Within r²SCAN+rVV10, the Ni(001)/Sr-terminated SrHfO3(101) interface is found to have a separation between the metal and substrate slabs of 2.25 Å.

the Cu(001)/YAlO3(100) interface was studied in r²SCAN+rVV10, where its separation between the metal and substrate slabs equals 1.89 Å.

Pd(111) on In2O3(0001) (corundum structure) was studied in r²SCAN+rVV10, where its separation between the metal and substrate slabs equals 2.15 Å.

Os(0001) on ZrO2(001) (tetragonal zirconia structure) was studied in r²SCAN+rVV10, where its separation between the metal and substrate slabs equals 1.83 Å.

Within r²SCAN+rVV10, In(101) on Nb2C(01−11) (anti-CdI2 structure) is found to have a separation between the metal and substrate slabs of 2.23 Å.

Mo(110) on MgGa2O4(001) (spinel structure) was studied in r²SCAN+rVV10, where its separation between the metal and substrate slabs equals 1.83 Å.

the In(101)/BaWO4(001) interface was studied in r²SCAN+rVV10, where its separation between the metal and substrate slabs equals 2.74 Å.

the Ru(0001)/corundum-structured In2O3(0001) interface was studied in r²SCAN+rVV10, where its separation between the metal and substrate slabs equals 2.31 Å.